Computed values

Ba2RhAgN (P4/mmm, #123); DFT (r2SCAN); unit-cell volume (Z = 1) 126.7 Å³
CsRb3Au2Bi2 (Pm); MACE-MPA-0+D3(BJ) (machine-learned potential); unit-cell volume 313.0 Å³; number of formula units Z 1
α-quartz GeO2; DFT (LDA); unit-cell volume (Z = 3) 115.0 Å³; volume per atom 12.78 Å³
ScHfIr2 (I4/mmm, #139); DFT (PBEsol); unit-cell volume (Z = 2) 133.2 Å³; volume per atom 16.65 Å³
Pb3SiSe (P3m1); DFT (r2SCAN); unit-cell volume (5 atoms) 153.8 Å³
Mo6PtAl (Pm-3, #200); EAM (force field); unit-cell volume (Z = 1) 129.8 Å³
PtCo2CuRuAl5 (Cm, #8); DFT (r2SCAN); unit-cell volume (20 atoms) 277.0 Å³; volume per atom 13.85 Å³
Li3CaAgSeI4 (P3m1, #156); DFT (r2SCAN); unit-cell volume 317.3 Å³; number of atoms in the cell 10
CoPd4Pt2Cu (P4/mmm, #123); DFT (r2SCAN); unit-cell volume (16 atoms) 227.5 Å³
Na2CoS2 (P-4m2, #115); DFT (r2SCAN); unit-cell volume (5 atoms) 94.35 Å³
PbBe3O4 (P-62c, #190); DFT (PBE); unit-cell volume 169.8 Å³; number of atoms in the cell 16
AuNbSe4 (C2/m, #12); r2SCAN+rVV10; unit-cell volume (Z = 24) 3345 Å³